Compound & Symmetry & Functional & Remark & Result \\
\hline
Cd4Zn3S5Te2 & R3m & r2SCAN+D3(BJ) & - & unit-cell volume (hexagonal axes, Z = 3) 1044 Å³ \\
Na$_{3}$ErCl$_{6}$ & P2$_{1}$/c & r2SCAN+rVV10 & - & unit cell volume 479.8 Å³; number of atoms in the cell 20 \\
Cd$_{3}$Bi$_{2}$ & Pn-3m & DFT-PBE & - & cell volume 347.1 Å³; number of atoms in the cell 10 \\
InGa$_{2}$AlAs$_{4}$ & P-42m & optB88-vdW & - & conventional cell volume 202.1 Å³; number of formula units Z 1 \\
Cd5Se3Te2 & Imm2 & DFT-PBEsol & - & volume of the conventional unit cell 608.2 Å³; number of formula units Z 2 \\
Sc$_{2}$FeRu$_{2}$Rh$_{3}$B$_{2}$ & Pbam & DFT-r2SCAN & - & volume of the conventional unit cell 260.4 Å³; number of formula units Z 2 \\
Os$_{2}$SiB & Pnma & DFT-r2SCAN & - & volume of the conventional unit cell (16 atoms) 185.8 Å³ \\
ReW$_{2}$NbSe$_{8}$ & P3m1, trigonal & PBE+D3(BJ) & - & volume of the unit cell (12 atoms) 240.4 Å³ \\
K$_{5}$AuI$_{4}$ & C2/m & DFT-PBEsol & - & cell volume V 834.3 Å³; number of formula units Z 2; volume per atom 41.71 Å³ \\
NaGaH$_{3}$ & P2$_{1}$/c & DFT-r2SCAN & - & conventional cell volume (20 atoms) 266.0 Å³; volume per atom 13.30 Å³ \\
Pt2Cu3 & I4/mmm & SevenNet-0 (machine-learned potential) & doubtful: it relaxed to a cell whose proportions differ from the given one's by over 8% & unit-cell volume 133.0 Å³; number of formula units Z 2 \\
NiCu & Pm-3m & DFT (LDA) & - & cell volume V (Z = 1) 20.98 Å³ \\